DFT results

Task: estimate the r²SCAN+rVV10 with HSE06 band edges result for Fm-3m SnF3(100) on Fm-3m PbS(100).
Answer: valence band offset Ev(film) − Ev(substrate) -3.63 eV and conduction band offset Ec(film) − Ec(substrate) -0.0979 eV

Q: What does r²SCAN+rVV10 with HSE06 band edges give for a KMgH₃(110)/AgAlSe₂(101) stack?
A: The valence band offset Ev(film) − Ev(substrate) is -1.06 eV and the conduction band offset Ec(film) − Ec(substrate) is 0.240 eV.

Task: estimate the r²SCAN+rVV10 with dielectric-dependent hybrid r²SCAN band edges result for F-43m BeTe(110) on I-42d ZnGeAs2(110) (remark: not checked against measurements).
Answer: valence band offset Ev(film) − Ev(substrate) -0.50 eV and conduction band offset Ec(film) − Ec(substrate) 1.25 eV

Q: What does r²SCAN+rVV10 with HSE06 band edges give for I-42d AgAlTe2(110) on P21/c As2Se3(010)?
A: The valence band offset Ev(film) − Ev(substrate) is 0.73 eV and the conduction band offset Ec(film) − Ec(substrate) is 0.73 eV.

Task: estimate the HSE06 result for I-42d AgInS2(110) on I-42d MgSiAs2(110) (remark: not checked against measurements).
Answer: valence band offset Ev(film) − Ev(substrate) -0.56 eV and conduction band offset Ec(film) − Ec(substrate) -0.85 eV

Q: What does r²SCAN+rVV10 with HSE06 band edges give for a CoF₂(100)/HfGeO₄(001) stack?
A: The valence band offset Ev(film) − Ev(substrate) is 1.56 eV and the conduction band offset Ec(film) − Ec(substrate) is 0.29 eV.

Q: What does r²SCAN+rVV10 with HSE06 band edges give for a Te₃SeO₈(001)/Ge(110) stack?
A: The valence band offset Ev(film) − Ev(substrate) is -3.22 eV and the conduction band offset Ec(film) − Ec(substrate) is 0.0270 eV.

Q: What does r²SCAN+rVV10 with HSE06 band edges give for Cmcm CaSO4(100) on R-3m Sb2Te2Se(0001)?
A: The valence band offset Ev(film) − Ev(substrate) is -4.05 eV and the conduction band offset Ec(film) − Ec(substrate) is 3.97 eV.

Task: estimate the r²SCAN+rVV10 with HSE06 band edges result for a TiCoSb(110)/BaGeF₆(011̄2) stack.
Answer: valence band offset Ev(film) − Ev(substrate) 6.42 eV and conduction band offset Ec(film) − Ec(substrate) -0.736 eV

Task: estimate the r²SCAN+rVV10 with dielectric-dependent hybrid r²SCAN band edges result for a MgSiAs₂(001)/InGaAs₂(001) [zincblende (100)] stack, coincidence cell 2 (remark: not checked against measurements).
Answer: valence band offset Ev(film) − Ev(substrate) -0.53 eV and conduction band offset Ec(film) − Ec(substrate) 0.86 eV

Q: What does r²SCAN+rVV10 with HSE06 band edges give for a TeO₂(100)/PtS(112) stack?
A: The valence band offset Ev(film) − Ev(substrate) is -2.10 eV and the conduction band offset Ec(film) − Ec(substrate) is 0.45 eV.

Task: estimate the r²SCAN+rVV10 with HSE06 band edges result for a Cu₂HgGeS₄(110)/YScO₃(100) stack.
Answer: valence band offset Ev(film) − Ev(substrate) 1.89 eV and conduction band offset Ec(film) − Ec(substrate) -3.33 eV

Q: What does r²SCAN+rVV10 with HSE06 band edges give for a cubic ZrO₂(111)/ilmenite-type CaSnO₃(011̄2) stack?
A: The valence band offset Ev(film) − Ev(substrate) is -0.18 eV and the conduction band offset Ec(film) − Ec(substrate) is 0.02 eV.

Q: What does r²SCAN+rVV10 with HSE06 band edges give for a FeP₂(101)/SrTiO₃(110) stack, coincidence cell 2?
A: The valence band offset Ev(film) − Ev(substrate) is 2.45 eV and the conduction band offset Ec(film) − Ec(substrate) is 0.727 eV.

Task: estimate the r²SCAN+rVV10 with HSE06 band edges result for a MgF₂(100)/NaBr(100) stack.
Answer: valence band offset Ev(film) − Ev(substrate) -4.78 eV and conduction band offset Ec(film) − Ec(substrate) -0.481 eV

Q: What does r²SCAN+rVV10 with HSE06 band edges give for P41212 TeO2(101) on Fm-3m GeTe(100)?
A: The valence band offset Ev(film) − Ev(substrate) is -3.11 eV and the conduction band offset Ec(film) − Ec(substrate) is 0.730 eV.